Crystal & Space group & Theory & C$_{44}$ [GPa] & C$_{55}$ [GPa] & C$_{66}$ [GPa] & C$_{15}$ [GPa] & C$_{25}$ [GPa] & C$_{35}$ [GPa] \\
\hline
AgP2 & P21/c & DFT-r2SCAN & 41.4 & 48.2 & 25.2 & 4.4 & -4.8 & -20.1 \\